First-principles data

BrCsO₃ (R3m, rhombohedral), (112̄0) surface plane, thickness t = 12.9 Å
functional: HISS+SOC
surface electron affinity: 1.21 eV

elpasolite Cl₆Cs₂KTb, (110) surface plane, outermost layer 2 Cl, subsurface Cs₂KTbCl₂, from the bulk band edges
functional: HSE06
remark: 4f levels left out
surface electron affinity: 1.29 eV

B₁₂H₁₈N₂Na₂ (P3̄m1, trigonal), (101̄0) surface plane, outermost layer H, subsurface H and NaN, from the bulk band edges
functional: HSE06
surface electron affinity: 0.93 eV

PtP2O7 (P21/c), (010) surface, ending in half a plane of Pt over O, from the bulk band edges
functional: r2SCAN
surface electron affinity: 6.01 eV